Cr1 Fe1 Mg1 O4 (space group P4$_{1}$22, tetragonal)
functional: r2SCAN+U
bulk elastic modulus: 192 GPa

Bi3SbTe6 (space group P21/m)
functional: r2SCAN
CBM effective mass: 0.19 m0

La3 Ni1 Pd1 (space group P2$_{1}$/m, monoclinic)
functional: r2SCAN
La 5d PDOS at E$_{F}$ (states/eV/La atom): 0.95
La 4f PDOS at E$_{F}$ (states/eV/La atom): 0.089
Ni 3d PDOS at E$_{F}$ (states/eV/Ni atom): 0.33
Pd 4d PDOS at E$_{F}$ (states/eV/Pd atom): 0.13

Ce1 In1 Rh1 (space group P-62m, hexagonal), +0.75% biaxial strain parallel to (0001)
functional: r2SCAN
unit cell dimension a: 7.632 angstrom
length of lattice vector c: 3.903 angstrom
density ρ: 9.054 g/cm^3
mean nearest-neighbor separation: 2.870 angstrom
shortest Rh–neighbor distance in the first coordination shell: 2.742 angstrom
longest Rh bond length in the first coordination shell: 3.019 angstrom
lab value: unstrained Ce1 In1 Rh1 (Fe2P type, P-62m): a = 7.547, c = 4.05 Å